Simulation summary

r²SCAN with the gap of HSE06, with independent particles predicts that ScGa3N4 (Cm) has a thin-film extinction coefficient (k) at λ = 532 nm of 0.00 and a film n at 532 nm of 2.41.